DFT results

- CaSnGe2Se4 [P4/mmm]: r²SCAN+rVV10 net magnetic moment μ 0.00 μB per atom
- Li17MnN6 [Immm]: r2SCAN net magnetic moment μ 0.00 μB per atom